## LaYO2F2 (R3m, #160)
SevenNet-0 (machine-learned potential) results
cell volume (hexagonal axes, 18 atoms): 267.3 Å³
volume per atom: 14.85 Å³

## SrCuO6I (P312)
r2SCAN+D4 results
volume of the unit cell (9 atoms): 121.4 Å³

## Ba3TiNb4O15 (P4bm)
r2SCAN results
volume of the unit cell: 635.3 Å³
number of atoms in the cell: 46

## ZB indium monophosphide
PBEsol results
unit cell volume: 206.3 Å³
number of atoms in the cell: 8

## Hf3Ti2Ga4 (P63/mcm, #193)
r2SCAN results
conventional cell volume: 318.8 Å³
number of formula units Z: 2

## IrNiCu5 (Cm, #8)
HSE06 results
cell volume V (Z = 2): 169.3 Å³

## Heusler YAu2In
r2SCAN results
cell volume: 336.2 Å³
number of formula units Z: 4

## RhNiPb4 (I422, #97)
PET-OMat-S (machine-learned potential) results
volume of the conventional unit cell: 271.1 Å³
number of atoms in the cell: 12